{"compound": "Sn3Pb2CaO9", "space_group": "P4mm", "method": "MACE-MPA-0+D3(BJ) (machine-learned potential)", "conventional cell volume (Z = 1) [Å³]": 206.1, "volume per atom [Å³]": 13.74}